[r2SCAN+rVV10] Na₂PtS₂ (space group Immm): unit cell volume (10 atoms) = 195.2 Å³
[DFT-r2SCAN] CuAu₅Ga₂ (space group I4/mmm): unit cell volume = 262.9 Å³, number of formula units Z = 2, volume per atom = 16.43 Å³
[SOGGA11] SrMgPtGe2 (space group I-4m2): unit cell volume (10 atoms) = 214.5 Å³
[PET-OMat-S (machine-learned potential)] Sc₅Sb₄Te (space group I4/m): unit cell volume = 510.8 Å³, number of atoms in the cell = 20, volume per atom = 25.54 Å³
[DFT-r2SCAN] YbHCl (space group P4/nmm): unit cell volume (6 atoms) = 96.97 Å³
[r2SCAN+U] Sr2La2CoFeO8 (space group Pm): unit cell volume = 187.0 Å³, number of formula units Z = 1
[r2SCAN+U+rVV10] Co₃Mn₄O₁₄ (space group R3): unit cell volume (hexagonal axes, Z = 3) = 644.5 Å³
[DFT-r2SCAN] AlGeS (space group R3̄m): unit cell volume (hexagonal axes) = 409.7 Å³, number of formula units Z = 6
[r2SCAN+U] ScVF₆ (space group Fm3̄m): unit cell volume (Z = 4) = 492.8 Å³, volume per atom = 15.40 Å³
[PET-OMAD-S (machine-learned potential)] scheelite-type BiAsO₄: unit cell volume = 305.9 Å³, number of formula units Z = 4
[DFT-r2SCAN] SrLi2Si2 (space group I4/mmm): unit cell volume = 213.7 Å³, number of atoms in the cell = 10
[DFT (LDA)] BaSr₂S₃ (space group Immm): unit cell volume (Z = 2) = 330.4 Å³
[r2SCAN+rVV10] LiBaN (space group Pca21): unit cell volume (24 atoms) = 436.3 Å³
[DFT-PBEsol] Tl₂ReCl₂Br₄ (space group C2/m) (remark: not the ground state): unit cell volume (18 atoms) = 508.4 Å³
[r2SCAN+rVV10] CdZnP₂S₆ (space group C2): unit cell volume = 416.6 Å³, number of atoms in the cell = 20, volume per atom = 20.83 Å³
[DFT-r2SCAN] Sr2NiIrO5 (space group P4/mmm): unit cell volume = 118.2 Å³, number of formula units Z = 1
[DFT-r2SCAN] CaCu₂Si (space group P6₃/mmc): unit cell volume (Z = 2) = 141.9 Å³
[PW91] YAlO₃ (space group R3̄c): unit cell volume (hexagonal axes, 30 atoms) = 310.4 Å³, volume per atom = 10.35 Å³
[r2SCAN+U+rVV10] AgMn₅I₁₂ (space group C2/m): unit cell volume (36 atoms) = 1215 Å³
[BEEF-vdW] YGa₂ (space group Cmcm): unit cell volume = 262.3 Å³, number of formula units Z = 4
[rev-vdW-DF2] Pb₃S₂Se (space group C2/c): unit cell volume (Z = 4) = 677.0 Å³, volume per atom = 28.21 Å³
[r2SCAN+U] Sr16Cu7FeO28 (space group P1): unit cell volume = 723.8 Å³, number of formula units Z = 1, volume per atom = 13.92 Å³
[DFT-r2SCAN] M'-YTaO₄ (space group P2/c): unit cell volume = 147.2 Å³, number of formula units Z = 2
[r2SCAN+U] LiCaMoF6 (space group P42nm): unit cell volume (18 atoms) = 240.8 Å³